[PBEsol] RbCdYF6 (space group P312, #149): volume of the conventional unit cell = 179.2 Å³, number of formula units Z = 1
[PBEsol] Ga2AlAs2Sb (space group Imm2): volume of the conventional unit cell (12 atoms) = 296.8 Å³, volume per atom = 24.74 Å³
[PBEsol] InAlN2 (space group R-3m, #166): volume of the conventional unit cell (hexagonal axes, 12 atoms) = 124.8 Å³, volume per atom = 10.40 Å³
[r²SCAN] Y3Pd7Ag2 (space group R-3m, #166): volume of the conventional unit cell (hexagonal axes, 36 atoms) = 670.0 Å³
[LDA] BaSrMgAs2 (space group Cm, #8): volume of the conventional unit cell = 585.3 Å³, number of atoms in the cell = 20
[r2SCANh] PdZn15Sn16As8P24 (space group P1): volume of the conventional unit cell = 1489 Å³, number of atoms in the cell = 64, volume per atom = 23.27 Å³
[HSE06] Cs2MoO2S2 (space group C2/c, #15): volume of the conventional unit cell (28 atoms) = 854.5 Å³
[optB88-vdW] V2TaNbS8 (space group C2/m): volume of the conventional unit cell = 436.6 Å³, number of formula units Z = 2
[r²SCAN] CuPS (space group Pnma, #62): volume of the conventional unit cell = 207.4 Å³, number of atoms in the cell = 12
[r²SCAN] Na2HgSiS4 (space group I-42m, #121): volume of the conventional unit cell (Z = 2) = 389.6 Å³
[rev-vdW-DF2] CdHfCl6 (space group R-3m) (remark: doubtful): volume of the conventional unit cell (hexagonal axes, 24 atoms) = 826.6 Å³, volume per atom = 34.44 Å³
[PET-MAD-S 1.6 (machine-learned potential)] CaC2-III (space group C2/m): volume of the conventional unit cell (12 atoms) = 197.6 Å³, volume per atom = 16.46 Å³
[r²SCAN] TiTa2W5 (space group Pm, #6): volume of the conventional unit cell = 130.5 Å³, number of formula units Z = 1, volume per atom = 16.32 Å³
[r²SCAN] Mo5Ir4Ni (space group P4/mmm, #123): volume of the conventional unit cell = 144.1 Å³, number of formula units Z = 1, volume per atom = 14.41 Å³
[LDA] Ag5Zn (space group Pmmm, #47): volume of the conventional unit cell (Z = 1) = 93.90 Å³, volume per atom = 15.65 Å³
[r²SCAN] PdIn5 (space group P4/mmm, #123): volume of the conventional unit cell (Z = 1) = 150.8 Å³